Computed values

Q: What does r²SCAN+rVV10 give for a (01-13)-oriented surface of Na3TaBr2F6 (space group P-3)?
A: The surface energy is 0.27 J/m².

Task: estimate the r²SCAN+rVV10 result for a (0001)-oriented surface of Th3N3H2 (space group R3m).
Answer: surface energy 0.91 J/m²

Q: What does PET-OMat-S (machine-learned potential) give for the (11-20) surface of In2PSb (space group P3m1) (8.7 Å film)?
A: The surface energy is 0.30 J/m².

Task: estimate the r2SCAN result for a (0001)-oriented surface of La2Be3Si (space group P6/mmm).
Answer: surface energy 1.36 J/m²

Task: estimate the PBE result for a (110)-oriented surface of LaAlGe (space group I4_1md) (thickness t = 6.2 Å).
Answer: surface energy 0.93 J/m²

Q: What does PBEsol give for a (11-20)-oriented surface of SnGeSSe (space group R3m) (thickness t = 6.0 Å)?
A: The surface energy is 0.42 J/m².

Task: estimate the PBE result for a (111)-oriented surface of antiperovskite La3InN (space group Pm-3m).
Answer: surface energy 0.97 J/m²

Task: estimate the PBE result for the (110) surface of La2Bi (space group I4/mmm).
Answer: surface energy 0.73 J/m²